DFT results

- K₃PrNd₂S₆ in C2/m, no. 12: r2SCAN+rVV10 shifted to the HSE06 gap static refractive index n(0) 2.17, optical dielectric constant 4.72, refractive index at 589 nm 2.28, zero-frequency electronic birefringence Δn(0) 0.120, birefringence at a wavelength of 589 nm 0.152, νd 13
- Al₂Se₃ in Cc, no. 9, point defect N_{Se}, site 4a at 0.36 0.41 0.12, in the growth that favours it most: r2SCAN with HSE06 band edges (remark: further charges may be stable) ΔEf(q = 0) with the Fermi energy at the VBM 1.61 eV, ΔEf(q = -1) with the Fermi energy at the VBM 2.26 eV